Calculated properties

Ba2YRuO6 in Fm-3m
functional: DFT-r2SCAN
average spin moment ms per Ru site including the moments it induces: 2.89 μ_B

CuBr2 in C2/m
functional: r2SCAN+U+rVV10
average spin moment ms per Cu site including the moments it induces: 1 μ_B